DFT results

## amorphous Zr60N40
DFT-r2SCAN results
remark: a learned potential made the glass
density ρ: 6.402 g/cm3
average number of nearest neighbors per atom: 9.79
mean bond length: 2.781 angstrom
energy of formation: -1.27 eV per atom

## Cs2CdPb in Cmcm
HSE06+D3 results
calculated band gap: 0.5 eV

## Fe4Co3Ni in #10
DFT-r2SCAN results
cell volume per atom: 11 Å³/atom

## junction between In0.5625Al0.4375P and GaAs, pseudomorphic on In0.5625Al0.4375P(110)
HSE06+SOC results
conduction band step from In0.5625Al0.4375P to GaAs: -0.311 eV
valence band step from GaAs to In0.5625Al0.4375P: -0.742 eV
calculated band gap of In0.5625Al0.4375P: 2.20 eV
calculated band gap of GaAs: 1.15 eV

## LiRa4Sb3O12 in #229
DFT-r2SCAN results
average Bader volume of Li: 3.6 Å^3
average Bader volume of Ra: 24.4 Å^3
average Bader volume of Sb: 9.3 Å^3
average Bader volume of O: 13.7 Å^3

## Mg2SeS in P-4m2
DD-r2SCANH results
calculated band gap: 4.7 eV

## Hf4ZrS4Se6, 2D sheet
TASK results
electron affinity: 4.7 eV

## Li2Ca4Si4O13 in #2
DFT-r2SCAN results
conduction-band density-of-states effective mass: 0.51 m₀
conduction band effective density of states Nc at room temperature: 9.1e+18 cm^-3
energy difference between the first and second conduction bands: 1.12 eV
hole effective mass: 41 m₀
effective hole mass for density of states calculations: 18 m₀
VB effective density of states at room temperature: 1.9e+21 cm^-3